Simulation summary

crystal & symmetry & case & method & density of states within about 0.4 eV of the Fermi level [states/eV per atom] \\
\hline
cubic niobium metal & Im-3m, #229 & - & GGA-PBEsol & 1.343 \\
tetragonal copper gallium disulfide & P4/mmm, #123 & neutral Cu-on-S antisite defect (next to 2 Cu and 4 Ga), supercell size: 32 atoms & GGA-PBE & 0.376 \\
RhZn & Pm-3m & - & AM05 & 0.915 \\
orthorhombic Cu$_3$Se$_2$ & Cmm2, #35 & P atom occupying a Se lattice site (8-fold site), site fraction 1/12 & r²SCAN & 0.470 \\